Simulation summary

We ran DFT (r2SCAN) on Ba3CoN3 (barium cobalt nitride) (space group #176) and found that its cell volume is 319.8 Å³, its number of atoms in the cell is 14 and its volume per atom is 22.84 Å³.
When Ba2Ag8ZnHg (space group P-6m2) is calculated with hybrid DFT (HSE06), the cell volume is 282.3 Å³ and the number of formula units Z is 1.
We ran DFT (r2SCAN) on Hf2CGe (space group #160) and found that its cell volume (hexagonal axes, 12 atoms) is 190.5 Å³.
We ran PET-OMAD-S+D3(BJ) (machine-learned potential) on Bi4Te3 (bismuth telluride) (space group #12) and found that its cell volume is 443.8 Å³ and its number of atoms in the cell is 14.
We ran hybrid DFT (HSE06) on PbNb2O6 (lead niobium oxide) (space group #15) and found that its cell volume (Z = 4) is 475.2 Å³.
We ran DFT (r2SCAN) on Zr3GeO8 (space group #12) and found that its cell volume (Z = 2) is 286.3 Å³.
We ran MACE-MPA-0 (machine-learned potential) on Ag2Li2Cl3Br (space group #25) and found that its cell volume is 166.6 Å³ and its number of formula units Z is 1.
We ran r²SCAN+U on CoAm2O4 (cobalt americium oxide) (space group #2) and found that its cell volume is 183.5 Å³ and its number of formula units Z is 2.